DFT results

When P-3m1 Mg3Sb2(10-11) on R-3m GaGeTe(0001) is calculated with r2SCAN+rVV10, the work per unit area to separate the interface into two free surfaces is 0.265 J/m^2, the minimum distance across the interface d_min is 3.18 Å and the interface dipole (ID) is -0.0462 eV.
We ran r²SCAN on orthorhombic MgIrAl2 (space group Cmcm, no. 63) and found that its elastic stiffness C11 is 117 GPa, its elastic stiffness C12 is 74.6 GPa, its elastic stiffness C13 is 89.4 GPa, its elastic stiffness C22 is 144 GPa, its elastic stiffness C23 is 70.0 GPa and its elastic stiffness C33 is 140 GPa.